DFT results

* Ti₂Ru₄Ni₂B (I4/mmm): DFT (PBEsol) conventional cell volume 222.9 Å³, number of atoms in the cell 18
* MnZnSn₂O₆ (R3): DFT (PBE) conventional cell volume (hexagonal axes, Z = 3) 365.9 Å³
* Sr₂Au₂Al₃ (C2/m): r2SCAN meta-GGA conventional cell volume (14 atoms) 327.3 Å³
* In₆CrO₁₂ (R3̄): r2SCAN meta-GGA conventional cell volume (hexagonal axes, Z = 3) 679.4 Å³
* coloradoite (HgTe): optB88-vdW conventional cell volume (Z = 4) 291.5 Å³, volume per atom 36.44 Å³
* Ca2PbZrSi2O10 (P-1): r2SCAN meta-GGA conventional cell volume (16 atoms) 207.2 Å³
* Sr₃La(CN₂)₂F₅ (Cm): HSE06 hybrid DFT conventional cell volume 434.1 Å³, number of formula units Z 2
* In₃Ga₂Sb₃As₂ (Imm2): PET-OMat-S (machine-learned potential) conventional cell volume 622.6 Å³, number of atoms in the cell 20, volume per atom 31.13 Å³
* Hf₂NbSi₂Ge (Cmmm): PET-MAD-S 1.6 (machine-learned potential) conventional cell volume 206.6 Å³, number of formula units Z 2
* KPu2Br5 (Immm): r2SCAN+rVV10 conventional cell volume 483.4 Å³, number of formula units Z 2
* TiV3O6 (R3): SevenNet-l3i5 (machine-learned potential) conventional cell volume (hexagonal axes, 30 atoms) 322.3 Å³, volume per atom 10.74 Å³
* Ag₂BiAsSe₄ (Imma): r2SCAN meta-GGA conventional cell volume 743.7 Å³, number of atoms in the cell 32
* Ta₂ZrSi₆ (C222): r2SCAN meta-GGA conventional cell volume 270.9 Å³, number of formula units Z 2
* Al3B2P5O20 (C2): r2SCAN meta-GGA conventional cell volume (60 atoms) 780.0 Å³
* SrZn2AlGe (Fmm2): vdW-DF3-opt2 conventional cell volume (20 atoms) 402.3 Å³
* VTaTe4 (P2/m): DFT (PBEsol) conventional cell volume 151.2 Å³, number of atoms in the cell 6, volume per atom 25.20 Å³
* Na2PtC2 (P-3m1): PET-OMat-S (machine-learned potential) conventional cell volume (Z = 1) 93.45 Å³
* Sn3C (P-3m1): DFT-LDA conventional cell volume 183.1 Å³, number of atoms in the cell 8, volume per atom 22.89 Å³
* PbHg₂ZnTe₄ (Pmm2): rVV10 conventional cell volume (Z = 1) 300.9 Å³
* BaSrAl8 (C2/m): MACE-MPA-0 (machine-learned potential) conventional cell volume 458.6 Å³, number of formula units Z 2, volume per atom 22.93 Å³
* Ag2MnCr2S6 (C2/m): r2SCAN meta-GGA conventional cell volume (22 atoms) 450.8 Å³, volume per atom 20.49 Å³
* LiTaI6 (C2/m): rev-vdW-DF2 conventional cell volume (Z = 2) 572.3 Å³, volume per atom 35.77 Å³
* CaZrRh (P4/nmm): r2SCAN meta-GGA conventional cell volume 148.6 Å³, number of atoms in the cell 6
* La₃CuAg₂ (P4/mmm): r2SCAN meta-GGA conventional cell volume (6 atoms) 159.3 Å³